Calculated properties

formula, space group, method, result
rhombohedral Mg4PdAg2, R-3m, r2SCAN, energy above hull 51 meV/atom; cohesive energy 2.68 eV/atom; states at Fermi level 0.36 per eV per atom; unenhanced Sommerfeld coefficient 5.95 mJ/(mol K²); density 5.20 g/cm³
orthorhombic Zr3Ir5, Cmmm, r2SCAN, energy above hull 37 meV/atom; cohesive energy 7.44 eV/atom; states at Fermi level 0.42 per eV per atom; unenhanced Sommerfeld coefficient 8.00 mJ/(mol K²); density 15.38 g/cm³; formation energy with spin-orbit coupling -0.837 eV/atom
orthorhombic ZnAl6, Cmcm, r2SCAN, energy above hull 107 meV/atom; cohesive energy 3.18 eV/atom; states at Fermi level 0.35 per eV per atom; unenhanced Sommerfeld coefficient 5.74 mJ/(mol K²); density 3.28 g/cm³
tetragonal Sc2Rh5CuSi2, P4/mbm, r2SCAN, energy above hull 48 meV/atom; cohesive energy 5.74 eV/atom; states at Fermi level 0.36 per eV per atom; unenhanced Sommerfeld coefficient 8.5 mJ/(mol K²); density 8.18 g/cm³
cubic CaPd3, Pm-3m, r2SCAN, energy above hull 49 meV/atom; cohesive energy 4.12 eV/atom; states at Fermi level 0.72 per eV per atom; unenhanced Sommerfeld coefficient 6.84 mJ/(mol K²); density 8.74 g/cm³
Ba3RhN3, P63/m, r2SCAN, energy above hull 82 meV/atom; cohesive energy 4.25 eV/atom; states at Fermi level 0.48 per eV per atom; unenhanced Sommerfeld coefficient 7.84 mJ/(mol K²); density 5.84 g/cm³
monoclinic Sr2Ir2Ge, C2/c, r2SCAN, energy above hull 0.0 meV/atom; cohesive energy 4.90 eV/atom; states at Fermi level 0.21 per eV per atom; unenhanced Sommerfeld coefficient 2.40 mJ/(mol K²); density 9.17 g/cm³; formation energy with spin-orbit coupling -0.543 eV/atom
tetragonal Sc5Bi4, I4/m, r2SCAN+rVV10, energy above hull 112 meV/atom; cohesive energy 4.17 eV/atom; states at Fermi level 0.48 per eV per atom; unenhanced Sommerfeld coefficient 10.26 mJ/(mol K²); density 6.64 g/cm³; formation energy with spin-orbit coupling -0.669 eV/atom
tetragonal La2Co3CuGe4, P-4m2, r2SCAN, energy above hull 70 meV/atom; cohesive energy 4.63 eV/atom; states at Fermi level 0.65 per eV per atom; unenhanced Sommerfeld coefficient 15.2 mJ/(mol K²); density 7.76 g/cm³
orthorhombic LaCo6Ga6, Immm, r2SCAN, energy above hull 34 meV/atom; cohesive energy 4.07 eV/atom; states at Fermi level 0.42 per eV per atom; unenhanced Sommerfeld coefficient 12.9 mJ/(mol K²); density 8.09 g/cm³
hexagonal CaCu3Ga2, P6/mmm, r2SCAN, energy above hull 16 meV/atom; cohesive energy 3.52 eV/atom; states at Fermi level 0.36 per eV per atom; unenhanced Sommerfeld coefficient 5.10 mJ/(mol K²); density 6.44 g/cm³
tetragonal Cu5Zn4In, P4/mmm, r2SCAN, energy above hull 35 meV/atom; cohesive energy 2.84 eV/atom; states at Fermi level 0.22 per eV per atom; unenhanced Sommerfeld coefficient 5.1 mJ/(mol K²); density 8.69 g/cm³
hexagonal MgPtGa, P6_3/mmc, r2SCAN, energy above hull 54 meV/atom; cohesive energy 4.14 eV/atom; states at Fermi level 0.29 per eV per atom; unenhanced Sommerfeld coefficient 2.07 mJ/(mol K²); density 9.89 g/cm³; formation energy with spin-orbit coupling -0.704 eV/atom
Cm2AuP2O, C2/m, r2SCAN, energy above hull 6 meV/atom; cohesive energy 5.19 eV/atom; states at Fermi level 0.03 per eV per atom; unenhanced Sommerfeld coefficient 0.10 ×10⁻⁴ k_B/K per atom; density 10.89 g/cm³; net moment 0.00 μB per formula unit
orthorhombic Ca5Pd6P6, Pmma, r2SCAN, energy above hull 1 meV/atom; cohesive energy 4.34 eV/atom; states at Fermi level 0.34 per eV per atom; unenhanced Sommerfeld coefficient 13.6 mJ/(mol K²); density 5.32 g/cm³
monoclinic Co2Ni5Rh4, C2/m, r2SCAN, energy above hull 38 meV/atom; cohesive energy 4.93 eV/atom; states at Fermi level 0.84 per eV per atom; unenhanced Sommerfeld coefficient 21.8 mJ/(mol K²); density 10.35 g/cm³
tetragonal Ca5Ag4Zn, P4/mmm, r2SCAN, energy above hull 35 meV/atom; cohesive energy 2.60 eV/atom; states at Fermi level 0.81 per eV per atom; unenhanced Sommerfeld coefficient 19.1 mJ/(mol K²); density 4.65 g/cm³
trigonal MgHf3Co8, P3m1, r2SCAN, energy above hull 26 meV/atom; cohesive energy 5.09 eV/atom; states at Fermi level 1.02 per eV per atom; unenhanced Sommerfeld coefficient 28.8 mJ/(mol K²); density 10.58 g/cm³; formation energy with spin-orbit coupling -0.213 eV/atom
hexagonal Ba3Zn2Ga4, P-6m2, r2SCAN, energy above hull 23 meV/atom; cohesive energy 2.71 eV/atom; states at Fermi level 0.45 per eV per atom; unenhanced Sommerfeld coefficient 9.45 mJ/(mol K²); density 5.28 g/cm³
tetragonal ScPt6In, P4/mmm, r2SCAN, energy above hull 0.0 meV/atom; cohesive energy 5.86 eV/atom; states at Fermi level 0.69 per eV per atom; unenhanced Sommerfeld coefficient 12.96 mJ/(mol K²); density 17.3 g/cm³; formation energy with spin-orbit coupling -0.758 eV/atom
tetragonal Pd3CuZn4, P4/mmm, r2SCAN, energy above hull 12 meV/atom; cohesive energy 3.22 eV/atom; states at Fermi level 0.26 per eV per atom; unenhanced Sommerfeld coefficient 4.96 mJ/(mol K²); density 9.86 g/cm³
hexagonal CoNi3, P6_3/mmc, r2SCAN, energy above hull 37 meV/atom; cohesive energy 4.65 eV/atom; states at Fermi level 1.29 per eV per atom; unenhanced Sommerfeld coefficient 12.12 mJ/(mol K²); density 9.21 g/cm³
monoclinic La3Zn2Ge4, C2/m, r2SCAN, energy above hull 0.0 meV/atom; cohesive energy 4.17 eV/atom; states at Fermi level 0.37 per eV per atom; unenhanced Sommerfeld coefficient 7.83 mJ/(mol K²); density 6.71 g/cm³
monoclinic Na2PuHfS4, P2/m, r2SCAN, energy above hull 47 meV/atom; cohesive energy 4.73 eV/atom; states at Fermi level 0.30 per eV per atom; unenhanced Sommerfeld coefficient 5.68 mJ/(mol K²); density 5.74 g/cm³; formation energy with spin-orbit coupling -1.771 eV/atom
orthorhombic Mo2Rh5Ir, Amm2, r2SCAN, energy above hull 0.0 meV/atom; cohesive energy 5.98 eV/atom; states at Fermi level 0.78 per eV per atom; unenhanced Sommerfeld coefficient 14.72 mJ/(mol K²); density 13.26 g/cm³; formation energy with spin-orbit coupling -0.283 eV/atom
Ta3Mo3B4, Amm2, r2SCAN, energy above hull 14 meV/atom; cohesive energy 7.22 eV/atom; states at Fermi level 0.34 per eV per atom; unenhanced Sommerfeld coefficient 8.1 mJ/(mol K²); density 12.16 g/cm³; formation energy with spin-orbit coupling -0.669 eV/atom
EuY3S6, P21/m, r2SCAN, energy above hull 34 meV/atom; cohesive energy 5.52 eV/atom; states at Fermi level 0.54 per eV per atom; unenhanced Sommerfeld coefficient 12.6 mJ/(mol K²); density 4.27 g/cm³
orthorhombic CaAu4Si, Cmcm, r2SCAN, energy above hull 81 meV/atom; cohesive energy 3.79 eV/atom; states at Fermi level 0.36 per eV per atom; unenhanced Sommerfeld coefficient 5.04 mJ/(mol K²); density 12.4 g/cm³; formation energy with spin-orbit coupling -0.396 eV/atom
NbV3Ga2C2, P3m1, r2SCAN, energy above hull 26 meV/atom; cohesive energy 5.73 eV/atom; states at Fermi level 0.58 per eV per atom; unenhanced Sommerfeld coefficient 10.88 mJ/(mol K²); density 6.80 g/cm³
monoclinic Ba12Pt5Au, C2/m, r2SCAN+rVV10, energy above hull 2 meV/atom; cohesive energy 4.04 eV/atom; states at Fermi level 0.54 per eV per atom; unenhanced Sommerfeld coefficient 22.9 mJ/(mol K²); density 5.77 g/cm³; formation energy with spin-orbit coupling -0.603 eV/atom
tetragonal LaNi4Cu8, I4/mmm, r2SCAN, energy above hull 40 meV/atom; cohesive energy 4.20 eV/atom; states at Fermi level 0.50 per eV per atom; unenhanced Sommerfeld coefficient 15.2 mJ/(mol K²); density 8.76 g/cm³
Sr2IrB10, Pbam, r2SCAN, energy above hull 91 meV/atom; cohesive energy 6.06 eV/atom; states at Fermi level 0.19 per eV per atom; unenhanced Sommerfeld coefficient 5.9 mJ/(mol K²); density 5.53 g/cm³; formation energy with spin-orbit coupling -0.475 eV/atom